LiCuSe in F-43m was studied in r2SCAN meta-GGA, where its unit cell volume (Z = 4) equals 195.5 Å³ and its volume per atom equals 16.29 Å³.
Within r²SCAN+D3, Re3B in Cmcm is found to have a conventional cell volume of 195.2 Å³ and a number of atoms in the cell of 16.
B2 RuGa was studied in revPBE, where its unit cell volume (2 atoms) equals 28.14 Å³.
LaYV2O8 in I-4 was studied in DFT (PBEsol), where its unit cell volume equals 297.5 Å³, its number of formula units Z equals 2 and its volume per atom equals 12.39 Å³.
cobalt(II) sulfide in P4/m was studied in r2SCAN meta-GGA, where its unit cell volume (16 atoms) equals 361.6 Å³.
Within r2SCAN meta-GGA, ZnMnCr4S8 in F-43m is found to have a unit-cell volume of 1014 Å³ and a number of atoms in the cell of 56.
Within r2SCAN meta-GGA, VTaS4 in P2/c is found to have a unit cell volume of 219.5 Å³ and a number of formula units Z of 2.
Within r2SCAN meta-GGA, CeNiSn in P63/mmc is found to have a unit cell volume of 135.1 Å³, a number of formula units Z of 2 and a volume per atom of 22.52 Å³.